compound & symmetry & functional & magnetic moment [μB/formula unit] \\
\hline
SrCaFe2O5 & Cm & r2SCAN+U & 0.00 \\
C2 Ta1 Y1 & Pmmn & r2SCAN meta-GGA & 0.00 \\